First-principles data

compound; symmetry; case; method; remark; result
tetragonal Sc2AuAl2; P4/mbm; -; r²SCAN; -; "nearest neighbours (Al–Al) 2.57 Å; nearest neighbours (Au–Al) 2.57 Å; nearest neighbours (Sc–Al) 2.85 Å"
beta-Si3N4; P63/m; Mg on Si's site next to interstitial O; r²SCAN; "Mg_Si–O_i(+1) can rearrange into a lower defect; Mg_Si–O_i can rearrange into a lower defect"; binding energy (positive if they attract) (Mg_Si(0) + O_i(+1) → Mg_Si–O_i(+1)) 1.44 eV